First-principles data

| compound | space group | system | functional | remark | result |
|---|---|---|---|---|---|
| Ca3Rh4Al12 | P6_3/mmc, #194 | - | r²SCAN | - | resistivity times mean free path along worst axis 60.0 ×10⁻¹⁶ Ω m² |
| Ag2GaAlTe4 | I-4 | at 300 K | r²SCAN+rVV10 | - | lattice thermal conductivity (a) 1.6 W/(m K); lattice thermal conductivity (b) 1.6 W/(m K); lattice thermal conductivity (c) 1.5 W/(m K) |
| Rb2PtPo2 | Immm, #71 | - | r²SCAN+rVV10 | - | mean Bader basin volume (Rb) 30.1 Å³; mean Bader basin volume (Pt) 30.7 Å³; mean Bader basin volume (Po) 46.1 Å³ |
| BaMgS2 | P4/nmm, #129 | - | r²SCAN+rVV10 | - | field gradient Vzz (Ba) 0.95 ×10²¹ V/m²; field gradient's asymmetry (Ba) 0.00; quadrupole coupling size (Ba) 5.43 MHz; highest NQR line (Ba) 2.72 MHz; field gradient Vzz (Mg) 0.029 ×10²¹ V/m²; field gradient's asymmetry (Mg) 0.00 |
| La3AlS6 | Cmc2_1, #36 | n-type conduction | r²SCAN with spin–orbit coupling | - | Seebeck coefficient at 900 K (doping 1e+18 per cm³) -682 μV/K; Seebeck coefficient at 900 K (doping 1e+19 per cm³) -484 μV/K; Seebeck coefficient at 900 K (doping 1e+20 per cm³) -287 μV/K; Seebeck coefficient at 900 K (doping 1e+21 per cm³) -102 μV/K |
| BaNiAs2 | Cmcm, #63 | (131)-oriented surface, no spin | r²SCAN | - | surface energy 0.6 J/m2 |
| ZnGa3ON3 | P1, #1 | - | HSE06 | - | calculated band gap 2.6 eV |
| ordered ZnSe0.25S0.75 | R3m, #160 | selenium-on-zinc antisite (Se(Zn)), site 3a at 0 0 0.5 | r²SCAN with HSE06 band edges | further charges may be stable | transition level above valence band (+1/0) 0.37 eV; transition level below conduction band (+1/0) 2.34 eV; transition level above valence band (0/-1) 1.68 eV; transition level below conduction band (0/-1) 1.04 eV; transition level above valence band (-1/-2) 1.93 eV; transition level below conduction band (-1/-2) 0.79 eV |
| C32H24N2O14Rh2 | P-1, #2 | - | r²SCAN+rVV10 | - | electrons per atom (filled shells, C 2p) 2.6; band centre from the valence band top (filled shells, C 2p) -5.66 eV; electrons per atom (filled shells, O 2p) 4.2; band centre from the valence band top (filled shells, O 2p) -5.87 eV |
| C12H13BN8 | P2_1, #4 | - | r²SCAN+rVV10 | - | bulk modulus 14 GPa |
| KPt5 | P6/mmm, #191 | - | r²SCAN | - | interband ε2 (3 eV) 12; interband ε2 (5 eV) 4.3 |
| Nb2Co7 | C2/m, #12 | (001)-oriented surface, 11.7 Å film | PBEsol | - | mean distance to the nearest neighbour 2.379 Å; distance between the film's outermost nuclei 9.874 Å; shortest distance between two atoms 2.259 Å |
| Pb3SnCl8 | C2, #5 | - | r²SCAN+rVV10 | - | energy above hull 51 meV/atom; cohesive energy 3.29 eV/atom; density 5.06 g/cm³; formation energy with spin-orbit coupling -1.270 eV/atom |
| Mg7Be16N15 | C2/m, #12 | - | HSE06 | - | calculated band gap 2.1 eV |
| PbCd4Se5 | Imm2 | -4.5% uniaxial strain along [001] | mBJ | - | electron effective mass 0.52 m_e |
| Se2S | C2 | - | rVV10 | doubtful: it relaxed to a cell whose proportions differ from the given one's by over 8% | lowest optical phonon at the zone centre (negative if imaginary) 118.0 cm⁻¹ |